Crystal; Symmetry; Functional; Volume-normalized absorption cross section of a small nanosphere in water (400–700 nm) [μm²/μm³]; Volume-normalized absorption cross section of a small nanosphere in water (700–1350 nm) [μm²/μm³]
Ta5Rh4Pd; P4/mmm; r2SCAN; 12; 5.5
LiYbNb2O6F; I-4m2; r2SCAN; 1.5; 3.9